{"compound": "Bi2IBr", "space_group": "Cm, #8", "method": "PBE+D3", "unit cell volume [Å³]": 1196, "number of formula units Z": 8, "volume per atom [Å³]": 37.38}
{"compound": "Ti2MoZn", "space_group": "P4/mmm, #123", "method": "r2SCAN+rVV10", "volume of the conventional unit cell [Å³]": 62.08, "number of atoms in the cell": 4}
{"compound": "lithium niobite (LiNbO2)", "method": "HSE", "cell volume (8 atoms) [Å³]": 75.36}
{"compound": "AuPd2AgSn2", "space_group": "P-3m1", "method": "PET-MAD-S 1.6 (machine-learned potential)", "unit cell volume (Z = 1) [Å³]": 109.3}
{"compound": "MnGa2Se4", "space_group": "I-4, #82", "method": "HSE", "cell volume V [Å³]": 358.3, "number of formula units Z": 2, "volume per atom [Å³]": 25.59}
{"compound": "Li2CdSiSe4", "space_group": "I-4, #82", "method": "HSEsol", "unit-cell volume [Å³]": 377.9, "number of formula units Z": 2, "volume per atom [Å³]": 23.62}
{"compound": "Ga2BAlN3As", "space_group": "Pm, #6", "method": "HSE", "volume of the unit cell [Å³]": 94.58, "number of atoms in the cell": 8}
{"compound": "In5Al2AsSb6", "space_group": "R3m, #160", "method": "r²SCAN", "unit cell volume (hexagonal axes) [Å³]": 1366, "number of atoms in the cell": 42}
{"compound": "TaNb3C2Sb2", "space_group": "P3m1, #156", "method": "mBEEF", "cell volume V [Å³]": 123.7, "number of formula units Z": 1}
{"compound": "InGaPAs", "space_group": "R3m, #160", "method": "GGA-PBE", "unit cell volume (hexagonal axes) [Å³]": 301.3, "number of formula units Z": 3}
{"compound": "U2Co2Sn", "space_group": "P4/mbm, #127", "method": "SevenNet-0 (machine-learned potential)", "conventional cell volume [Å³]": 182.5, "number of atoms in the cell": 10}
{"compound": "LuThAl6", "space_group": "P-6m2, #187", "method": "MACE-MPA-0 (machine-learned potential)", "volume of the conventional unit cell [Å³]": 162.0, "number of atoms in the cell": 8}
{"compound": "Hf3TaS2Se6", "space_group": "P2/m, #10", "method": "HSE06+D3(BJ)", "conventional cell volume (12 atoms) [Å³]": 264.8}
{"compound": "Zr3W3C5", "space_group": "Cm", "method": "r²SCAN", "unit cell volume [Å³]": 276.2, "number of atoms in the cell": 22}
{"compound": "TiMo3", "space_group": "Fm-3m, #225", "method": "PET-OMat-S (machine-learned potential)", "unit cell volume (Z = 4) [Å³]": 251.3}
{"compound": "Ga3Al3P2N4", "space_group": "Cm", "method": "GGA-PBEsol", "volume of the unit cell (24 atoms) [Å³]": 321.9}
{"compound": "CdPoO3", "space_group": "R-3, #148", "method": "r²SCAN", "unit-cell volume (hexagonal axes) [Å³]": 438.3, "number of formula units Z": 6}
{"compound": "SrPbF4", "space_group": "P4/mmm", "method": "PET-MAD-S 1.6 (machine-learned potential)", "volume of the conventional unit cell [Å³]": 100.7, "number of formula units Z": 1}
{"compound": "GdPd2Ge2", "space_group": "Fmmm, #69", "method": "SevenNet-0 (machine-learned potential)", "unit cell volume [Å³]": 377.4, "number of atoms in the cell": 20}
{"compound": "BaAcC4", "space_group": "C2/m, #12", "method": "r²SCAN", "conventional cell volume [Å³]": 248.4, "number of formula units Z": 2}
{"compound": "Na2S", "space_group": "P63/mmc, #194", "method": "r²SCAN", "unit-cell volume (Z = 2) [Å³]": 120.5}
{"compound": "Sc4MgAg2Zn", "space_group": "R-3m, #166", "method": "r²SCAN", "unit-cell volume (hexagonal axes) [Å³]": 486.5, "number of formula units Z": 3}
{"compound": "Na2MnSnI6", "space_group": "R3, #146", "method": "r²SCAN", "conventional cell volume (hexagonal axes) [Å³]": 1121, "number of formula units Z": 3}
{"compound": "Si3Sb4", "space_group": "P-43m, #215", "method": "SCAN", "volume of the unit cell (7 atoms) [Å³]": 192.9}
{"compound": "double perovskite Cs2NaYBr6", "method": "r2SCAN+SOC", "unit cell volume (Z = 4) [Å³]": 1458}
{"compound": "BiCdO2Cl", "space_group": "P21/m, #11", "method": "r²SCAN", "cell volume V (Z = 2) [Å³]": 190.1}
{"compound": "SnGeO4", "space_group": "P-421m, #113", "method": "GGA-PBE", "volume of the unit cell [Å³]": 133.8, "number of formula units Z": 2}
{"compound": "SOBr2", "space_group": "P21/m", "method": "r2SCAN+D3(BJ)", "volume of the unit cell [Å³]": 214.6, "number of atoms in the cell": 8, "volume per atom [Å³]": 26.83}
{"compound": "Cd2GeO4", "space_group": "Pnma, #62", "method": "r²SCAN", "cell volume [Å³]": 457.5, "number of formula units Z": 4}
{"compound": "NaLiTaNbS6", "space_group": "R3", "method": "GGA-PBE", "unit cell volume (hexagonal axes) [Å³]": 623.9, "number of atoms in the cell": 30}
{"compound": "PbF4", "space_group": "C2/c, #15", "method": "rVV10", "remark": "doubtful: two programs disagree under rVV10", "volume of the conventional unit cell [Å³]": 257.3, "number of formula units Z": 4}
{"compound": "Cd4S3Se", "space_group": "Pmc21", "method": "r²SCAN", "unit-cell volume [Å³]": 420.7, "number of atoms in the cell": 16, "volume per atom [Å³]": 26.29}